Computed values

## In5AlSb6 [P3m1]
HSE06 hybrid DFT results
unit-cell volume (12 atoms): 408.8 Å³
volume per atom: 34.07 Å³

## LiPdSn2 [Fm-3m]
DFT (PBEsol) results
unit-cell volume (16 atoms): 297.9 Å³
volume per atom: 18.62 Å³

## Sr2Ru4Si2AsP [Amm2]
AM05 results
cell volume V (20 atoms): 354.4 Å³

## YScTa2O8 [P2]
PET-OMat-S (machine-learned potential) results
cell volume: 150.3 Å³
number of formula units Z: 1
volume per atom: 12.52 Å³

## Cs2MgBr3Cl [Immm]
r2SCAN+rVV10 results
unit cell volume: 479.5 Å³
number of formula units Z: 2

## ScLu2AlO6 [C2/m]
HSE06 hybrid DFT results
cell volume V: 221.5 Å³
number of atoms in the cell: 20

## Cs8Fe8SnSi15O48 [P1]
r2SCAN+U results
unit cell volume: 1343 Å³
number of atoms in the cell: 80
volume per atom: 16.79 Å³

## PtNi2CuAl4 [P4mm]
r2SCAN meta-GGA results
cell volume (Z = 1): 101.6 Å³

## V2AgGa [P4/mmm]
DFT (PBEsol) results
cell volume: 56.45 Å³
number of formula units Z: 1
volume per atom: 14.11 Å³

## Mg2NiCu3 [R-3m]
r2SCAN meta-GGA results
unit cell volume (hexagonal axes): 246.8 Å³
number of atoms in the cell: 18

## Na2BeGe3 [Pmmn]
r2SCAN+rVV10 results
conventional cell volume (12 atoms): 253.9 Å³
volume per atom: 21.16 Å³

## CaTaNb2O6 [Amm2]
DFT (PBE) results
unit cell volume: 256.3 Å³
number of atoms in the cell: 20

## CdZnS2 [P3m1]
SevenNet-l3i5+D3(BJ) (machine-learned potential) results
unit cell volume: 267.2 Å³
number of formula units Z: 3
volume per atom: 22.26 Å³

## Sn5S2Se2Te [R3m]
PET-OMat-S (machine-learned potential) results
unit cell volume (hexagonal axes, 30 atoms): 833.3 Å³

## C12H21NO2 [Cc]
r2SCAN+rVV10 results
volume of the conventional unit cell: 1100 Å³
number of formula units Z: 4

## Cs2LuScS4 [R-3m]
HSE06 hybrid DFT results
unit cell volume (hexagonal axes, Z = 3): 646.1 Å³

## Sn2TaSe4Te2 [P3m1]
r2SCAN+rVV10 results
unit cell volume (Z = 1): 241.8 Å³

## SnB2ZrS3O3 [P1]
r2SCAN meta-GGA results
volume of the unit cell: 179.6 Å³
number of atoms in the cell: 10

## C2H8Cl2N4S2Zn [P-1]
HSE06+D3 results
cell volume V (Z = 2): 512.3 Å³

## Mg9InSn2 [P4/mmm]
DFT (PBEsol) results
cell volume V: 263.7 Å³
number of atoms in the cell: 12

## AlZr3Ge2Te3 [Pmmn]
r2SCAN meta-GGA results
unit-cell volume: 394.9 Å³
number of atoms in the cell: 18

## Sr2MnRuO6 [P2/c]
HSE06 hybrid DFT results
volume of the conventional unit cell: 231.8 Å³
number of formula units Z: 2
volume per atom: 11.59 Å³

## CsRbPtH4 [I-4m2]
r2SCAN meta-GGA results
volume of the conventional unit cell (Z = 2): 318.0 Å³
volume per atom: 22.72 Å³

## Ti4CoNiAl5 [Pm]
EAM (force field) results
remark: doubtful: it relaxed to a cell whose proportions differ from the given one's by over 8%
conventional cell volume (11 atoms): 182.4 Å³